| Crystal | Space group | Functional | Result |
|---|---|---|---|
| Sc₂CuTlS₄ | Cmcm, no. 63 | DFT (r2SCAN) | nearest neighbours (Cu–S) 2.27 Å; nearest neighbours (Sc–S) 2.56 Å; nearest neighbours (Tl–S) 3.03 Å |
| FeRh4Pt | P4/mmm | DFT (r2SCAN) | nearest neighbours (Fe–Rh) 2.60 Å; nearest neighbours (Rh–Rh) 2.70 Å; nearest neighbours (Pt–Pt) 2.71 Å |
| LiVO₄C | P2₁/c, no. 14 | r²SCAN+U | nearest neighbours (C–O) 1.24 Å; nearest neighbours (V–O) 1.92 Å; nearest neighbours (Li–O) 1.99 Å |
| Cr₂YLaC₃ | Cm, no. 8 | DFT (r2SCAN) | nearest neighbours (Cr–C) 1.88 Å; nearest neighbours (Y–C) 2.49 Å; nearest neighbours (La–C) 2.60 Å |
| Ga₂SrI₄ | C2/m, no. 12 | r²SCAN+rVV10 | nearest neighbours (Ga–I) 3.11 Å; nearest neighbours (Sr–I) 3.27 Å |
| CaY4Rh5 | P4/mmm | DFT (r2SCAN) | nearest neighbours (Y–Rh) 2.87 Å; nearest neighbours (Ca–Rh) 3.04 Å |
| MoLi₆N₄ | P4₂/nmc, no. 137 | DFT (r2SCAN) | nearest neighbours (Mo–N) 1.87 Å; nearest neighbours (Li–N) 2.03 Å |
| IrMnMoSi | F4̄3m, no. 216 | DFT (r2SCAN) | nearest neighbours (Mn–Ir) 2.59 Å; nearest neighbours (Mo–Mn) 2.59 Å; nearest neighbours (Mo–Si) 2.59 Å |
| TlPt2S3 | R-3m | r²SCAN+rVV10 | nearest neighbours (Pt–S) 2.35 Å; nearest neighbours (Tl–Pt) 3.05 Å |
| Tb₃CeNa₄S₈ | R3̄m, no. 166 | DFT (r2SCAN) | nearest neighbours (Tb–S) 2.76 Å; nearest neighbours (Ce–S) 2.83 Å; nearest neighbours (Na–S) 2.89 Å |
| TaY₂LiO₆ | R3, no. 146 | DFT (r2SCAN) | nearest neighbours (Ta–O) 1.93 Å; nearest neighbours (Li–O) 2.04 Å; nearest neighbours (Y–O) 2.21 Å |
| K2AgTaSe4 | Fddd | r²SCAN+rVV10 | nearest neighbours (Ta–Se) 2.41 Å; nearest neighbours (Ag–Se) 2.64 Å; nearest neighbours (K–Se) 3.43 Å |